Within DFT (r2SCAN), Pd₂AuBi [Fm3̄m, cubic] is found to have a volume of the conventional unit cell (Z = 4) of 291.5 Å³ and a volume per atom of 18.22 Å³.

ScCu₃Al₂ [P6₃/mmc, hexagonal] was studied in DFT (r2SCAN), where its volume of the conventional unit cell equals 173.9 Å³, its number of formula units Z equals 2 and its volume per atom equals 14.49 Å³.

Hf4CoAg [P4/mmm] was studied in DFT (r2SCAN), where its volume of the conventional unit cell equals 114.8 Å³ and its number of atoms in the cell equals 6.

Within Stillinger-Weber (force field), CdHg₃SeTe₃ [R3m, rhombohedral] is found to have a volume of the conventional unit cell (hexagonal axes) of 774.4 Å³ and a number of atoms in the cell of 24.

Within DFT (LDA), rock-salt SnS is found to have a volume of the conventional unit cell of 185.2 Å³ and a number of atoms in the cell of 8.

CaPb₂Te₃ [R3̄c, rhombohedral] was studied in r2SCAN+rVV10, where its volume of the conventional unit cell (hexagonal axes) equals 1227 Å³ and its number of formula units Z equals 6.

Within DFT (r2SCAN), Ti₂Ni₂Al [P4₂/mnm, tetragonal] is found to have a volume of the conventional unit cell of 275.4 Å³, a number of atoms in the cell of 20 and a volume per atom of 13.77 Å³.

Within r2SCAN+D3(BJ), GaAlSe₂ [P6̄m2, hexagonal] is found to have a volume of the conventional unit cell of 197.8 Å³ and a number of formula units Z of 2.

Au₂Ge₃ [P6₃/mmc, hexagonal] was studied in MS-PBEl, where its volume of the conventional unit cell equals 198.3 Å³ and its number of atoms in the cell equals 10.

SnSi₃ [P3m1, trigonal] was studied in DFT-PBEsol, where its volume of the conventional unit cell equals 93.14 Å³, its number of formula units Z equals 1 and its volume per atom equals 23.29 Å³.

RbIrSn₄ [I4/mcm, tetragonal] was studied in DFT-PBE, where its volume of the conventional unit cell equals 755.3 Å³ and its number of atoms in the cell equals 24.

Pb₂CaFeO₄ [Pmmm, orthorhombic] was studied in DFT-PBEsol, where its volume of the conventional unit cell equals 122.3 Å³ and its number of atoms in the cell equals 8.

AuCNS [P6₃mc, hexagonal] was studied in DFT-PBEsol, where its volume of the conventional unit cell equals 164.8 Å³ and its number of formula units Z equals 2.

Within r2SCAN+D3(BJ), RbTe [Pbam, orthorhombic] is found to have a volume of the conventional unit cell (8 atoms) of 310.2 Å³.

rutile HfO₂ was studied in DFT-PBEsol, where its volume of the conventional unit cell (6 atoms) equals 74.02 Å³ and its volume per atom equals 12.34 Å³.

TaCd3 [Pm-3m] was studied in DFT-PBEsol, where its volume of the conventional unit cell (Z = 1) equals 75.06 Å³ and its volume per atom equals 18.77 Å³.

Within r2SCAN+rVV10, Tl₃(CO₃)F [P6₃/m, hexagonal] is found to have a volume of the conventional unit cell of 282.2 Å³ and a number of atoms in the cell of 16.

HfV₂S₄ [P2/m, monoclinic] was studied in DFT (r2SCAN), where its volume of the conventional unit cell equals 128.3 Å³, its number of formula units Z equals 1 and its volume per atom equals 18.33 Å³.

Within DFT (r2SCAN), BeCd₄Se₃Te₂ [Imm2, orthorhombic] is found to have a volume of the conventional unit cell of 575.1 Å³ and a number of atoms in the cell of 20.

VH [Cccm, orthorhombic] was studied in DFT-PBEsol, where its volume of the conventional unit cell (8 atoms) equals 61.69 Å³ and its volume per atom equals 7.712 Å³.

GaAsHBr [P3m1, trigonal] was studied in r2SCAN+rVV10, where its volume of the conventional unit cell equals 90.00 Å³ and its number of formula units Z equals 1.

RbLaZn₂Sb₂O [P4/nmm, tetragonal] was studied in r2SCAN+rVV10, where its volume of the conventional unit cell (14 atoms) equals 342.3 Å³.

Within DFT-PBE, LiCa₂MnH₆ [Fm3̄m, cubic] is found to have a volume of the conventional unit cell of 365.6 Å³ and a number of atoms in the cell of 40.

Sr₂MgH₆ [P3̄, trigonal] was studied in DFT (r2SCAN), where its volume of the conventional unit cell equals 110.2 Å³ and its number of formula units Z equals 1.